According to HSE06 with spin–orbit coupling, holes in the valence band of β-Li$_2$SO$_4$ (space group P2$_1$/c) (remark: The holes are so heavy that they may hop rather than move in bands, which the calculation assumes) has a Seebeck coefficient α for a doping density of 1e+18/cm³ at 600 K of 880 μV K⁻¹, a Seebeck coefficient α for a doping density of 1e+19/cm³ at 600 K of 681 μV K⁻¹, a Seebeck coefficient α for a doping density of 1e+20/cm³ at 600 K of 483 μV K⁻¹ and a Seebeck coefficient α for a doping density of 1e+21/cm³ at 600 K of 285 μV K⁻¹.
At the HSE06 with spin–orbit coupling level, holes in the valence band of Y$_3$TaO$_7$ (space group P$\bar{1}$) shows a Seebeck coefficient α for a doping density of 1e+18/cm³ at 600 K of 778 μV K⁻¹, a Seebeck coefficient α for a doping density of 1e+19/cm³ at 600 K of 579 μV K⁻¹, a Seebeck coefficient α for a doping density of 1e+20/cm³ at 600 K of 382 μV K⁻¹ and a Seebeck coefficient α for a doping density of 1e+21/cm³ at 600 K of 191 μV K⁻¹.
At the HSE06 with spin–orbit coupling level, holes in the valence band of wurtzite-derived Mg$_2$SbN$_3$ shows a Seebeck coefficient α for a doping density of 1e+18/cm³ at 600 K of 666 μV K⁻¹, a Seebeck coefficient α for a doping density of 1e+19/cm³ at 600 K of 469 μV K⁻¹, a Seebeck coefficient α for a doping density of 1e+20/cm³ at 600 K of 278 μV K⁻¹ and a Seebeck coefficient α for a doping density of 1e+21/cm³ at 600 K of 134 μV K⁻¹.
At the HSE06 with spin–orbit coupling level, holes in the valence band of SrY$_2$O$_4$ (space group Cmcm) shows a Seebeck coefficient α for a doping density of 1e+18/cm³ at 600 K of 785 μV K⁻¹, a Seebeck coefficient α for a doping density of 1e+19/cm³ at 600 K of 587 μV K⁻¹, a Seebeck coefficient α for a doping density of 1e+20/cm³ at 600 K of 390 μV K⁻¹ and a Seebeck coefficient α for a doping density of 1e+21/cm³ at 600 K of 199 μV K⁻¹.
According to HSE06 with spin–orbit coupling, holes in ZrZn (space group Pm-3m) has a Seebeck coefficient α for a doping density of 1e+18/cm³ at 600 K of 34 μV K⁻¹, a Seebeck coefficient α for a doping density of 1e+19/cm³ at 600 K of 34 μV K⁻¹, a Seebeck coefficient α for a doping density of 1e+20/cm³ at 600 K of 40 μV K⁻¹ and a Seebeck coefficient α for a doping density of 1e+21/cm³ at 600 K of 54 μV K⁻¹.
According to HSE06 with spin–orbit coupling, CB electrons in In$_6$S$_7$ (space group P2$_1$/m) has a Seebeck coefficient α for a doping density of 1e+18/cm³ at 600 K of -532 μV K⁻¹, a Seebeck coefficient α for a doping density of 1e+19/cm³ at 600 K of -339 μV K⁻¹, a Seebeck coefficient α for a doping density of 1e+20/cm³ at 600 K of -175 μV K⁻¹ and a Seebeck coefficient α for a doping density of 1e+21/cm³ at 600 K of -56 μV K⁻¹.
At the r2SCAN with spin–orbit coupling level, electrons in AlSnSe2 (space group I4/mcm) (remark: The undoped crystal's own electrons and holes change the coefficient by 10 μV/K or more up to 10²¹ per cm³ at 300 K, up to 10²¹ at 600 K and up to 10²¹ at 900 K, and the second set's often at heavier doping and lower temperature too. Those values hang on the overlap, and on giving electrons and holes the same relaxation time. r2SCAN can close a real gap. HSE06 gives these bands no gap) shows a Seebeck coefficient α for a doping density of 1e+18/cm³ at 600 K of -7 μV K⁻¹, a Seebeck coefficient α for a doping density of 1e+19/cm³ at 600 K of -7 μV K⁻¹, a Seebeck coefficient α for a doping density of 1e+20/cm³ at 600 K of -7 μV K⁻¹ and a Seebeck coefficient α for a doping density of 1e+21/cm³ at 600 K of -4 μV K⁻¹.
At the r2SCAN with spin–orbit coupling level, holes in SrBe3O4 (space group P-62c) shows a Seebeck coefficient α for a doping density of 1e+18/cm³ at 600 K of 764 μV K⁻¹, a Seebeck coefficient α for a doping density of 1e+19/cm³ at 600 K of 565 μV K⁻¹, a Seebeck coefficient α for a doping density of 1e+20/cm³ at 600 K of 370 μV K⁻¹ and a Seebeck coefficient α for a doping density of 1e+21/cm³ at 600 K of 189 μV K⁻¹.
At the HSE06 with spin–orbit coupling level, electrons in BaSr2ZrO5 (space group Immm) shows a Seebeck coefficient α for a doping density of 1e+18/cm³ at 600 K of -632 μV K⁻¹, a Seebeck coefficient α for a doping density of 1e+19/cm³ at 600 K of -434 μV K⁻¹, a Seebeck coefficient α for a doping density of 1e+20/cm³ at 600 K of -244 μV K⁻¹ and a Seebeck coefficient α for a doping density of 1e+21/cm³ at 600 K of -91 μV K⁻¹.
At the r2SCAN with spin–orbit coupling level, CB electrons in Bi$_2$S$_6$O$_{21}$ (space group P$\bar{1}$) (remark: The electrons are so heavy that they may hop rather than move in bands, which the calculation assumes) shows a Seebeck coefficient α for a doping density of 1e+18/cm³ at 600 K of -724 μV K⁻¹, a Seebeck coefficient α for a doping density of 1e+19/cm³ at 600 K of -525 μV K⁻¹, a Seebeck coefficient α for a doping density of 1e+20/cm³ at 600 K of -326 μV K⁻¹ and a Seebeck coefficient α for a doping density of 1e+21/cm³ at 600 K of -116 μV K⁻¹.
According to r2SCAN with spin–orbit coupling, holes in the valence band of Ag$_2$HgSnTeS$_3$ (space group Cm) (remark: The undoped crystal's own electrons and holes change the coefficient by 10 μV/K or more up to 10¹⁹ per cm³ at 300 K, up to 10²⁰ at 600 K and up to 10²⁰ at 900 K, and the second set's often at heavier doping and lower temperature too. Those values, of which some even have their sign reversed, hang on the gap, and on giving electrons and holes the same relaxation time. r2SCAN usually makes a gap too narrow. HSE06 gives these bands a gap of 0.66 eV) has a Seebeck coefficient α for a doping density of 1e+18/cm³ at 600 K of -61 μV K⁻¹, a Seebeck coefficient α for a doping density of 1e+19/cm³ at 600 K of 86 μV K⁻¹, a Seebeck coefficient α for a doping density of 1e+20/cm³ at 600 K of 262 μV K⁻¹ and a Seebeck coefficient α for a doping density of 1e+21/cm³ at 600 K of 99 μV K⁻¹.
According to r2SCAN with spin–orbit coupling, holes in Ca3LaP2N (space group Immm) (remark: The undoped crystal's own electrons and holes change the coefficient by 10 μV/K or more up to 10¹⁸ per cm³ at 900 K, and the second set's often at heavier doping and lower temperature too. Those values hang on the gap, and on giving electrons and holes the same relaxation time. r2SCAN usually makes a gap too narrow. HSE06 gives these bands a gap of 1.41 eV) has a Seebeck coefficient α for a doping density of 1e+18/cm³ at 600 K of 645 μV K⁻¹, a Seebeck coefficient α for a doping density of 1e+19/cm³ at 600 K of 448 μV K⁻¹, a Seebeck coefficient α for a doping density of 1e+20/cm³ at 600 K of 253 μV K⁻¹ and a Seebeck coefficient α for a doping density of 1e+21/cm³ at 600 K of 85 μV K⁻¹.
According to r2SCAN with spin–orbit coupling, CB electrons in Ba$_2$ZnHfS$_5$ (space group Cmc2$_1$) has a Seebeck coefficient α for a doping density of 1e+18/cm³ at 600 K of -562 μV K⁻¹, a Seebeck coefficient α for a doping density of 1e+19/cm³ at 600 K of -364 μV K⁻¹, a Seebeck coefficient α for a doping density of 1e+20/cm³ at 600 K of -176 μV K⁻¹ and a Seebeck coefficient α for a doping density of 1e+21/cm³ at 600 K of -37 μV K⁻¹.
According to r2SCAN with spin–orbit coupling, CB electrons in ordered BiSbTe$_{1.5}$Se$_{1.5}$ (space group R3m) (remark: The undoped crystal's own electrons and holes change the coefficient by 10 μV/K or more up to 10¹⁹ per cm³ at 300 K, up to 10¹⁹ at 600 K and up to 10²⁰ at 900 K, and the second set's often at heavier doping and lower temperature too. Those values, of which some even have their sign reversed, hang on the gap, and on giving electrons and holes the same relaxation time. r2SCAN usually makes a gap too narrow. HSE06 gives these bands a gap of 0.06 eV) has a Seebeck coefficient α for a doping density of 1e+20/cm³ at 600 K of -89 μV K⁻¹.
At the HSE06 with spin–orbit coupling level, holes in the valence band of scheelite-type CaWO$_4$ shows a Seebeck coefficient α for a doping density of 1e+18/cm³ at 600 K of 808 μV K⁻¹, a Seebeck coefficient α for a doping density of 1e+19/cm³ at 600 K of 610 μV K⁻¹, a Seebeck coefficient α for a doping density of 1e+20/cm³ at 600 K of 412 μV K⁻¹ and a Seebeck coefficient α for a doping density of 1e+21/cm³ at 600 K of 222 μV K⁻¹.
According to HSE06 with spin–orbit coupling, CB electrons in Lu$_2$Ge$_2$O$_7$ (space group P4$_1$2$_1$2) has a Seebeck coefficient α for a doping density of 1e+18/cm³ at 600 K of -469 μV K⁻¹, a Seebeck coefficient α for a doping density of 1e+19/cm³ at 600 K of -274 μV K⁻¹ and a Seebeck coefficient α for a doping density of 1e+20/cm³ at 600 K of -108 μV K⁻¹.
According to r2SCAN with spin–orbit coupling, electrons in GeOF2 (space group Pnna) has a Seebeck coefficient α for a doping density of 1e+18/cm³ at 600 K of -524 μV K⁻¹, a Seebeck coefficient α for a doping density of 1e+19/cm³ at 600 K of -328 μV K⁻¹ and a Seebeck coefficient α for a doping density of 1e+20/cm³ at 600 K of -148 μV K⁻¹.
At the r2SCAN with spin–orbit coupling level, holes in SrV2F12 (space group P-4m2) (remark: The holes are so heavy that they may hop rather than move in bands, which the calculation assumes) shows a Seebeck coefficient α for a doping density of 1e+18/cm³ at 600 K of 891 μV K⁻¹, a Seebeck coefficient α for a doping density of 1e+19/cm³ at 600 K of 693 μV K⁻¹, a Seebeck coefficient α for a doping density of 1e+20/cm³ at 600 K of 495 μV K⁻¹ and a Seebeck coefficient α for a doping density of 1e+21/cm³ at 600 K of 302 μV K⁻¹.
At the HSE06 with spin–orbit coupling level, CB electrons in ε-Bi$_2$O$_3$ shows a Seebeck coefficient α for a doping density of 1e+18/cm³ at 600 K of -543 μV K⁻¹, a Seebeck coefficient α for a doping density of 1e+19/cm³ at 600 K of -347 μV K⁻¹, a Seebeck coefficient α for a doping density of 1e+20/cm³ at 600 K of -169 μV K⁻¹ and a Seebeck coefficient α for a doping density of 1e+21/cm³ at 600 K of -61 μV K⁻¹.
According to r2SCAN with spin–orbit coupling, holes in the valence band of AgZn$_2$AlTe$_4$ (space group I$\bar{4}$2m) has a Seebeck coefficient α for a doping density of 1e+18/cm³ at 600 K of 566 μV K⁻¹, a Seebeck coefficient α for a doping density of 1e+19/cm³ at 600 K of 370 μV K⁻¹, a Seebeck coefficient α for a doping density of 1e+20/cm³ at 600 K of 190 μV K⁻¹ and a Seebeck coefficient α for a doping density of 1e+21/cm³ at 600 K of 71 μV K⁻¹.
At the r2SCAN with spin–orbit coupling level, holes in the valence band of MgHg$_2$Se$_3$ (space group Imm2) (remark: The undoped crystal's own electrons and holes change the coefficient by 10 μV/K or more up to 10¹⁸ per cm³ at 600 K and up to 10¹⁹ at 900 K, and the second set's often at heavier doping and lower temperature too. Those values, of which some even have their sign reversed, hang on the gap, and on giving electrons and holes the same relaxation time. r2SCAN usually makes a gap too narrow. HSE06 gives these bands a gap of 0.88 eV) shows a Seebeck coefficient α for a doping density of 1e+18/cm³ at 600 K of 457 μV K⁻¹, a Seebeck coefficient α for a doping density of 1e+19/cm³ at 600 K of 420 μV K⁻¹, a Seebeck coefficient α for a doping density of 1e+20/cm³ at 600 K of 239 μV K⁻¹ and a Seebeck coefficient α for a doping density of 1e+21/cm³ at 600 K of 102 μV K⁻¹.
At the r2SCAN with spin–orbit coupling level, holes in the valence band of Cu$_2$ZnSnSeS$_3$ (space group P1) (remark: The undoped crystal's own electrons and holes change the coefficient by 10 μV/K or more up to 10¹⁹ per cm³ at 600 K and up to 10¹⁹ at 900 K, and the second set's often at heavier doping and lower temperature too. Those values, of which some even have their sign reversed, hang on the gap, and on giving electrons and holes the same relaxation time. r2SCAN usually makes a gap too narrow. HSE06 gives these bands a gap of 1.16 eV) shows a Seebeck coefficient α for a doping density of 1e+18/cm³ at 600 K of 82 μV K⁻¹, a Seebeck coefficient α for a doping density of 1e+19/cm³ at 600 K of 458 μV K⁻¹, a Seebeck coefficient α for a doping density of 1e+20/cm³ at 600 K of 288 μV K⁻¹ and a Seebeck coefficient α for a doping density of 1e+21/cm³ at 600 K of 130 μV K⁻¹.
According to HSE06 with spin–orbit coupling, CB electrons in K$_4$PdP$_2$S$_8$ (space group P$\bar{1}$) has a Seebeck coefficient α for a doping density of 1e+18/cm³ at 600 K of -694 μV K⁻¹, a Seebeck coefficient α for a doping density of 1e+19/cm³ at 600 K of -496 μV K⁻¹, a Seebeck coefficient α for a doping density of 1e+20/cm³ at 600 K of -297 μV K⁻¹ and a Seebeck coefficient α for a doping density of 1e+21/cm³ at 600 K of -94 μV K⁻¹.
At the HSE06 with spin–orbit coupling level, CB electrons in ordered Mg$_{0.25}$Zn$_{0.75}$O (space group Cm) shows a Seebeck coefficient α for a doping density of 1e+18/cm³ at 600 K of -422 μV K⁻¹, a Seebeck coefficient α for a doping density of 1e+19/cm³ at 600 K of -230 μV K⁻¹ and a Seebeck coefficient α for a doping density of 1e+20/cm³ at 600 K of -80 μV K⁻¹.